Simulation summary

* FeMoO4 in F-43m, No. 216: HSE computed band gap E_g 1.2 eV
* CaCl3I in P2/m, No. 10: HSE06, on the structure from r2SCAN+rVV10, of the electrons alone, at long wavelengths Δn (HSE06) 0.483, n_HSE06 1.776